Calculated properties

ferroelectric orthorhombic ZrO₂ by Boltzmann equation in r²SCAN -> fractional contribution of intermode tunnelling to κ_ph at T = 600 K from the phonon Boltzmann equation in r2SCAN 18.00 %, max/min LTC anisotropy at 600 K (DFT-r2SCAN + BTE) 1.22, smallest principal value of the lattice thermal conductivity tensor at 600 K from the Boltzmann transport equation with r²SCAN 4.11 W m-1 K-1, mean relative phonon linewidth at 600 K (BTE, r2SCAN) 4.20 %, average lattice thermal conductivity at 600 K (r2SCAN) 4.51 W m-1 K-1